[r2SCAN meta-GGA] NbNiSi (space group Cmcm), (011) surface: work function = 4.11 eV
[r2SCAN meta-GGA] CaAg3O4 (space group No. 223): mean Bader basin volume (Ag) = 15.7 Å³, mean Bader basin volume (Ca) = 12.0 Å³, mean Bader basin volume (O) = 12.0 Å³
[r2SCAN meta-GGA] GdBe13 (space group No. 226): largest spin moment within a sphere = 7.09 μB
[r²SCAN+U] MgFe2PdO6 (space group No. 146): formation energy = -1.62 eV/atom
[r²SCAN with HSE06 band edges] CaInF5 (space group No. 15), Ca_In center (remark: further charges may be stable): unpaired electrons (charge 0) = 1, unpaired electrons (charge -1) = 0.00
[r2SCAN meta-GGA] Ga2PSb (space group R3m), -1.2% biaxial strain in the (0001) plane: lowest optical phonon at the zone centre (negative if imaginary) = 41.25 cm⁻¹
[r²SCAN+rVV10] SnGe2Sb (space group No. 164): formation energy = 0.03 eV/atom
[r²SCAN+rVV10] KFe(CO)3(CN)3 (space group No. 148): calculated band gap = 4.72 eV